DFT results

r²SCAN run on NaBa2IO6 (Fm-3m) finished: effective mass of electrons = 0.53 m_e
LDA run on C18H14O2S2 (P-1), at 4 GPa (remark: doubtful) finished: effective mass of electrons = 0.91 m_e